Simulation summary

According to HSE06 hybrid DFT, NaNO (P21/c) has a calculated bandgap energy of 4.9 eV.
At the HISS level, MoFe3Si2 (P4/mmm) shows a calculated bandgap energy of 0.0 eV.
At the r2SCAN meta-GGA level, SrCaAg2F8 (No. 97) (remark: doubtful: a missing or small moment may come from starting with too little spin, or none) shows a calculated bandgap energy of 0.0 eV.
According to GW (G0W0 from HSE06), CdIn4As4Se (No. 160) (start: HSE06) has a calculated bandgap energy of 0.4 eV.
According to r2SCAN+rVV10, CrTa2Te6 (No. 12) has a calculated bandgap energy of 0.0 eV.
At the HSE06 hybrid DFT level, Rb3Bi2Cl9 (No. 150) shows a calculated bandgap energy of 3.9 eV.
At the HSE12s level, Pt8Ag (No. 139) shows a calculated bandgap energy of 0.0 eV.
At the HSE06 hybrid DFT level, KMgCl3 (Pm-3m) shows a calculated bandgap energy of 5.8 eV.
According to DFT-LDA, C10H9ClN2O (No. 2) has a calculated bandgap energy of 3.1 eV.
At the r2SCAN meta-GGA level, tau-MnAl (P4/mmm) (-2.4% biaxial strain in the (110) plane, other dimensions held) shows a calculated bandgap energy of 0.0 eV.
At the DD-RSH-CAM with spin-orbit coupling level, CsNaCaI3Br (No. 62) shows a calculated bandgap energy of 5.6 eV.
At the r2SCAN meta-GGA level, CaScLiS3 (C2/m) shows a calculated bandgap energy of 1.6 eV.